{"formula": "Ti2Ba5N6", "sg": "P-1", "case": "(001) slab, outermost layer Ba, subsurface Ba and BaN, from the bulk band edges", "xc": "DFT-HSE06", "remark": "The ionisation energy lies outside the usual range, so it may be wrong", "surface ionization energy [eV]": 1.5}
{"formula": "BeB12C2", "sg": "R-3m", "case": "(10-14) slab, outermost layer Be, subsurface 3 B, from the bulk band edges", "xc": "DFT-r2SCAN", "surface ionization energy [eV]": 5.4}
{"formula": "ZnSr2Ge2O7", "sg": "P-421m", "case": "(100) slab, outermost layer O, subsurface Sr, from the bulk band edges", "xc": "DFT-r2SCAN", "surface ionization energy [eV]": 7.3}
{"formula": "PtBa2O3", "sg": "Immm", "case": "(110) slab, outermost layer O, subsurface Ba2PtO2, from the bulk band edges", "xc": "DFT-HSE06", "surface ionization energy [eV]": 4.5}